[r²SCAN] zircon-type TmVO4(110) slab, d_slab = 7.5 Å (remark: doubtful: the cell isn't fully relaxed): net magnetization = 0.33 μB per atom
[PBEsol] rhombohedral Ta2NbNiP2S2 (R3m, no. 160): net magnetization = 0.00 μB per atom
[r²SCAN] Tl2OsO5 (P63/m): net magnetization = 0.00 μB per atom
[r²SCAN] tetragonal SrNiRuB2 (I-4m2, no. 119): net magnetization = 0.00 μB per atom
[HSE06+D3] Al2PbTe (I-42d): net magnetization = 0.00 μB per atom
[r²SCAN] orthorhombic La2YCo (Pnma, no. 62) (remark: the magnetic order is undecided): net magnetization = 0.00 μB per atom
[r²SCAN] monoclinic CoNiCu3 (Cm, no. 8): net magnetization = 0.48 μB per atom
[r²SCAN+rVV10] rhombohedral Tl4Ce3ScS8 (R-3m, no. 166): net magnetization = 0.19 μB per atom